{"compound": "LaRhPO", "space_group": "P4/nmm", "method": "DFT-r2SCAN", "lightness (L*)": 67, "color coordinate a*": -6, "b* (CIELAB color)": 4, "CIELAB chroma C*": 7}
{"compound": "LaYNiCu", "space_group": "F4̄3m", "method": "DFT-r2SCAN", "lightness (L*)": 74, "color coordinate a*": -5, "b* (CIELAB color)": 7, "CIELAB chroma C*": 9}
{"compound": "CaNiCuGa₂", "space_group": "I4̄m2", "method": "DFT-r2SCAN", "lightness (L*)": 80, "color coordinate a*": -5, "b* (CIELAB color)": 0.00, "CIELAB chroma C*": 5}
{"compound": "V₄InC₃", "space_group": "P6₃/mmc", "method": "DFT-r2SCAN", "lightness (L*)": 77, "color coordinate a*": 5, "b* (CIELAB color)": 0.00, "CIELAB chroma C*": 5}
{"compound": "La₂ScS₃", "space_group": "P3̄m1", "method": "DFT-r2SCAN", "lightness (L*)": 71, "color coordinate a*": 14, "b* (CIELAB color)": 43, "CIELAB chroma C*": 45}
{"compound": "TiNbAl", "space_group": "P6₃/mmc", "method": "DFT-r2SCAN", "lightness (L*)": 79, "color coordinate a*": 2, "b* (CIELAB color)": 1, "CIELAB chroma C*": 2}
{"compound": "ScMgZr", "space_group": "P4/nmm", "method": "DFT-r2SCAN", "lightness (L*)": 82, "color coordinate a*": -1, "b* (CIELAB color)": 7, "CIELAB chroma C*": 7}
{"compound": "Sr₂CuGeSi₂", "space_group": "Fmmm", "method": "DFT-r2SCAN", "lightness (L*)": 71, "color coordinate a*": -2, "b* (CIELAB color)": -3, "CIELAB chroma C*": 4}
{"compound": "Y₆Bi₂SbSe₃", "space_group": "C2/m", "method": "r²SCAN+rVV10", "lightness (L*)": 61, "color coordinate a*": 3, "b* (CIELAB color)": -8, "CIELAB chroma C*": 9}
{"compound": "Hf₂ZrNiCu₂Ga₃", "space_group": "Amm2", "method": "DFT-r2SCAN", "lightness (L*)": 76, "color coordinate a*": 2, "b* (CIELAB color)": -1, "CIELAB chroma C*": 3}
{"compound": "Ba₃Ag₂Sn₄", "space_group": "C2/m", "method": "DFT-r2SCAN", "lightness (L*)": 71, "color coordinate a*": 1, "b* (CIELAB color)": 3, "CIELAB chroma C*": 3}
{"compound": "Co₂CuAl₃", "space_group": "P4/mmm", "method": "DFT-r2SCAN", "lightness (L*)": 73, "color coordinate a*": 3, "b* (CIELAB color)": 6, "CIELAB chroma C*": 7}
{"compound": "La₂Rh₂Al", "space_group": "Immm", "method": "DFT-r2SCAN", "lightness (L*)": 74, "color coordinate a*": 2, "b* (CIELAB color)": -2, "CIELAB chroma C*": 3}
{"compound": "Sr2Rh2Cu15", "space_group": "R-3m", "method": "DFT-r2SCAN", "lightness (L*)": 83, "color coordinate a*": -2, "b* (CIELAB color)": 3, "CIELAB chroma C*": 4}
{"compound": "Rh₂Ir₇Pt", "space_group": "P1̄", "method": "DFT-r2SCAN", "lightness (L*)": 90, "color coordinate a*": 0.00, "b* (CIELAB color)": 0.00, "CIELAB chroma C*": 0.00}
{"compound": "CuAuSbTe", "space_group": "R-3m", "method": "DFT-r2SCAN", "lightness (L*)": 85, "color coordinate a*": -5, "b* (CIELAB color)": 14, "CIELAB chroma C*": 14}